r2SCAN meta-GGA predicts that Ru2HfGa (Fm-3m) has an energy above the ground-state hull of 17 meV per atom, an atomisation energy per atom of 6.09 eV atom⁻¹, a density of states at the Fermi energy of 0.88 per eV per atom, a Sommerfeld parameter γ from the bare DOS at E_F of 8.32 mJ/(mol K²), a density ρ of 12.34 g/cc and a heat of formation with spin-orbit effects included of -0.646 eV atom⁻¹. r2SCAN meta-GGA predicts that the Pd-Cu-Al compound Pd₂CuAl₃ (P3̄m1, trigonal) has an energy above the ground-state hull of 15 meV per atom, an atomisation energy per atom of 4.50 eV atom⁻¹, a density of states at the Fermi energy of 0.21 per eV per atom, a Sommerfeld parameter γ from the bare DOS at E_F of 2.94 mJ/(mol K²) and a density ρ of 7.17 g/cc. PBEsol+DMFT gives Fe4SnC2Se (P-6m2) a Sommerfeld coefficient of 72.912 mJ/(mol K²). r2SCAN meta-GGA gives Na₂Sb₂(C₂O₄)F₆ (C2/c, monoclinic) a constant-volume heat capacity at 50 K of 82 J/(mol K), a constant-volume heat capacity at 100 K of 165 J/(mol K), a constant-volume heat capacity at 200 K of 258 J/(mol K), a constant-volume heat capacity at 298 K of 302 J/(mol K), a constant-volume heat capacity at 600 K of 358 J/(mol K) and a constant-volume heat capacity at 1000 K of 381 J/(mol K). PBEsol+DMFT predicts that the Mg-Ni-Ga compound MgNi₂Ga (P4/mmm, tetragonal) (in the unit cell of MgPd₂Ga) has a Sommerfeld coefficient of 9.588 mJ/(mol K²). r2SCAN meta-GGA gives the Hf-Ni-Rh compound Hf₂NiRh (P2₁/m, monoclinic) an energy above the ground-state hull of 30 meV per atom, an atomisation energy per atom of 6.40 eV atom⁻¹, a density of states at the Fermi energy of 0.61 per eV per atom, a Sommerfeld parameter γ from the bare DOS at E_F of 5.76 mJ/(mol K²), a density ρ of 12.76 g/cc and a heat of formation with spin-orbit effects included of -0.700 eV atom⁻¹. PBEsol+DMFT gives the Co-Al compound CoAl₃ (P6₃/mmc, hexagonal) ([0001] axis strained uniaxially by +1.5%) a Sommerfeld coefficient of 1.952 mJ/(mol K²). r2SCAN meta-GGA gives the W-Mo-Mn compound W₆Mo₅Mn (P1̄, triclinic) an energy above the ground-state hull of 48 meV per atom, an atomisation energy per atom of 6.56 eV atom⁻¹, a density of states at the Fermi energy of 0.51 per eV per atom, a Sommerfeld parameter γ from the bare DOS at E_F of 14.5 mJ/(mol K²), a density ρ of 14.52 g/cc and a heat of formation with spin-orbit effects included of 0.049 eV atom⁻¹. PET-MAD, harmonic, at constant volume, on a structure that the potential relaxed and DFT didn't gives BaSrZrO4 (P-421m) a harmonic phonon heat capacity at 298 K calculated with a machine-learned potential of 148.4 J/(mol K). PBEsol+DMFT gives the tantalum vanadium tungsten nitride Ta₂VWN₄ (P3m1, trigonal) ((0001)-plane biaxial strain: -3.6%) a Sommerfeld coefficient of 4.320 mJ/(mol K²). r2SCAN, harmonic, at constant volume gives Ti(CO₃)₂ (P2₁/c, monoclinic) a r2SCAN harmonic phonon heat capacity at 298 K of 131.4 J/(mol K). r2SCAN meta-GGA predicts that the Sc-Ag-Bi compound ScAgBi₂ (P4/mmm, tetragonal) has an energy above the ground-state hull of 188 meV per atom, an atomisation energy per atom of 3.10 eV atom⁻¹, a density of states at the Fermi energy of 0.54 per eV per atom, a Sommerfeld parameter γ from the bare DOS at E_F of 5.04 mJ/(mol K²), a density ρ of 9.69 g/cc and a heat of formation with spin-orbit effects included of -0.208 eV atom⁻¹.